Simulation summary

| compound | space group | case | theory | remark | result |
|---|---|---|---|---|---|
| PbSe6Sn5 | C2/m, monoclinic | - | hybrid DFT (HSE06) | - | computed band gap 0.00 eV |
| MnSe3Sn2 | Pnma, orthorhombic | - | r2SCAN+rVV10 | - | computed band gap 0.58 eV |
| Li3Y2TiS6 | C2/m | - | DFT (r2SCAN) | - | energy above hull 34 meV/atom; cohesive energy 4.87 eV/atom; density 3.17 g/cm³ |
| Ag3AuF12(001) | P-1, triclinic | top layer a half layer of F, then F and F | DFT (r2SCAN) | - | mean surface energy 0.30 J/m²; mean tensile surface stress averaged over directions 0.3 N/m |
| Rb3MnSc2Se6 | C2/m | - | r2SCAN+rVV10 | - | nearest neighbours (Mn–Se) 2.57 Å; nearest neighbours (Sc–Se) 2.68 Å; nearest neighbours (Rb–Se) 3.32 Å |
| HfNTa2 | I4/mmm, tetragonal | - | DFT (r2SCAN) | - | volume 15.4 Å³/atom |
| C17H17N3OS | P-1 | - | r2SCAN+rVV10 | - | mean electron mass 6.40 m_e |
| ordered Zr0.75Ti0.25Se2 | R-3m, rhombohedral | - | PET-OMat-S (machine-learned potential) | doubtful: it includes the strain energy of another functional's geometry | energy of formation -1.27 eV/atom |
| O3Sr2Zn | Pnma, orthorhombic | - | DFT (r2SCAN) | - | highest mode slope 5.0 cm-1/GPa; highest mode Gruneisen parameter 0.90; least Gruneisen parameter of modes from 50 cm-1 0.41; bulk modulus 96 GPa |
| B19 WIr | Pmma | +1.2% uniaxial strain along [001] | r2SCAN+D3(BJ) | doubtful | mean Fermi velocity 5.582 10⁵ m/s |
| PrAlO3(10-14) [R-3c]/SrO(100) [Fm-3m] stack, fit 2 | - | - | r2SCAN+rVV10 | - | work of separation 0.712 J/m²; shortest distance across 2.33 Å; interface dipole 1.36 eV |
| AgAsGa2Se2 | I-4m2, tetragonal | conduction-band electrons | r2SCAN+SOC | The undoped crystal's own electrons and holes change the coefficient by 10 μV/K or more up to 10¹⁸ per cm³ at 600 K and up to 10¹⁸ at 900 K, and the second set's often at heavier doping and lower temperature too. Those values hang on the gap, and on giving electrons and holes the same relaxation time. r2SCAN usually makes a gap too narrow. HSE06 gives these bands a gap of 0.84 eV | Seebeck coefficient at 900 K (doping 1e+18 per cm³) -170 μV/K; Seebeck coefficient at 900 K (doping 1e+19 per cm³) -154 μV/K; Seebeck coefficient at 900 K (doping 1e+20 per cm³) -81 μV/K |